Simulation summary

[DFT (LDA)] La6Sb3Se2S [C2/m]: unit cell volume (24 atoms) = 713.9 Å³
[DFT (r2SCAN)] CaGdAlO4 [I4mm]: unit cell volume = 159.0 Å³, number of atoms in the cell = 14